Simulation summary

When Co<sub>2</sub>HfSi<sub>2</sub> [#139] is calculated with LDA, the cell volume V is 127.3 Å³ and the number of formula units Z is 2.

When MnRhTiTe<sub>4</sub> [#1] is calculated with r2SCAN, the conventional cell volume is 343.1 Å³ and the number of atoms in the cell is 14.